1. CoCu2O5Si (space group C2/m, #12): r2SCAN+DMFT at 600 K, paramagnetic maximum instantaneous local moment along a single axis (DMFT) 2.90 μ_B, largest PM-state long-lived site magnetic moment along one axis calculated with DMFT 2.88 μ_B, paramagnetic bandgap E_g calculated with DMFT 3.38 eV